We ran MACE-MPA-0 (machine-learned potential) on monoclinic Li4Zn2SiGeO8 (#6) and found that its unit-cell volume is 176.2 Å³, its number of formula units Z is 1 and its volume per atom is 11.01 Å³.

We ran vdW-DF3-opt2 on rhombohedral Ge3As2Te6 (#166) and found that its unit-cell volume (hexagonal axes, 33 atoms) is 896.9 Å³.